Simulation summary

formula, symmetry, theory, result
Ta3Rh, Pm-3n, PET-OMAD-S (machine-learned potential), volume of the conventional unit cell (Z = 2) 133.7 Å³
CoNi2Si6, Immm, GFN1-xTB (tight binding), volume of the conventional unit cell 259.2 Å³; number of atoms in the cell 18
zinc telluride, F-43m, PBEsol, conventional cell volume (Z = 4) 223.5 Å³
Mo2W2Cr9, R3m, PET-OMat-S (machine-learned potential), unit-cell volume (hexagonal axes) 509.3 Å³; number of atoms in the cell 39